First-principles data

Q: What does r²SCAN give for Ag<sub>3</sub>LiSr<sub>4</sub> (No. 25)?
A: The number of electrons per f.u. not assigned to any atom is 0.52.

Task: estimate the r²SCAN result for IrMgNd<sub>4</sub> (No. 216).
Answer: number of electrons per f.u. not assigned to any atom 0.04

Q: What does r2SCAN+rVV10 give for Ba<sub>2</sub>Ge<sub>2</sub>SrZn<sub>2</sub> (No. 166)?
A: The number of electrons per f.u. not assigned to any atom is 0.14.

Task: estimate the r²SCAN result for Ir<sub>2</sub>OSc<sub>6</sub> (No. 14).
Answer: number of electrons per f.u. not assigned to any atom 0.53

Q: What does r²SCAN give for AgNi<sub>6</sub>Sc<sub>12</sub> (No. 204)?
A: The number of electrons per f.u. not assigned to any atom is 0.82.

Task: estimate the r²SCAN result for CaLa<sub>4</sub>N<sub>4</sub> (No. 87).
Answer: number of electrons per f.u. not assigned to any atom 0.31

Q: What does r²SCAN give for Sc<sub>3</sub>Y (No. 59)?
A: The number of electrons per f.u. not assigned to any atom is 0.26.

Task: estimate the r²SCAN result for Mg<sub>2</sub>Ti (No. 164).
Answer: number of electrons per f.u. not assigned to any atom 1.05